Simulation summary

compound	symmetry	theory	remark	result
NaAuO2	Pmma	DFT (r2SCAN)	-	unit-cell volume 111.0 Å³; number of formula units Z 2
CuAu-ordered copper indium sulfide	-	PET-OMat-S (machine-learned potential)	-	conventional cell volume 86.92 Å³; number of formula units Z 1
BaSrI3	Cm	r2SCAN+rVV10	-	cell volume 1671 Å³; number of formula units Z 8; volume per atom 41.78 Å³
Pd3Nb2S8	Pbam	PET-OMat-S (machine-learned potential)	-	cell volume 561.4 Å³; number of atoms in the cell 26
Ga₃AsS₂	Immm, orthorhombic	SevenNet-0 (machine-learned potential)	doubtful: it relaxed to a cell whose proportions differ from the given one's by over 8%	unit-cell volume (12 atoms) 229.3 Å³
Sc2PtAuSb2	P-4m2	DFT (r2SCAN)	-	cell volume (6 atoms) 133.7 Å³
BaSrH3NO6	P-6	DFT-PBEsol	-	conventional cell volume 143.1 Å³; number of atoms in the cell 12
lanthanum bromide (LaBr₃)	Cmcm, orthorhombic	r2SCAN+rVV10	-	cell volume V 490.6 Å³; number of formula units Z 4